Computed values

Compound  Space group  Theory  Curie temperature [K]  Mean field temperature [K]  Curie Weiss temperature [K]  Magnon bandwidth [meV]  Spin wave stiffness [meV Å²]  Exchange stiffness [pJ/m]
InTaVO6  C2/c  r2SCAN+U  14  17  17  13  41  0.16